DFT results

| Formula | Space group | Method | Heat of formation [eV atom⁻¹] |
|---|---|---|---|
| Pt<sub>5</sub>C<sub>2</sub>O<sub>2</sub>Cl<sub>10</sub> | #2 | r2SCAN+D4 | -0.63 |
| Nb<sub>2</sub>B | #63 | B3LYP | -0.51 |
| YRuSi<sub>2</sub> | #11 | r²SCAN | -0.90 |
| LaAcO2Te | P4/mmm | r²SCAN | -3.29 |
| Na<sub>2</sub>PdP<sub>2</sub>O<sub>7</sub> | #2 | r2SCAN+rVV10 | -2.07 |
| MgB<sub>2</sub>H<sub>8</sub> | #164 | rev-vdW-DF2 | -0.11 |
| ScZrCN | P4/mmm | r²SCAN | -1.44 |
| Hf<sub>2</sub>TaC<sub>2</sub>N | #156 | r²SCAN | -1.23 |
| Li<sub>8</sub>BaAu | #47 | r2SCAN+rVV10 | -0.10 |
| TiAl2B6 | R-3m | GGA-PBEsol | -0.36 |
| TaNbP<sub>2</sub> | #12 | MACE-MPA-0 (machine-learned potential) | -0.62 |
| LuInSe<sub>2</sub> | #166 | HSE | -1.40 |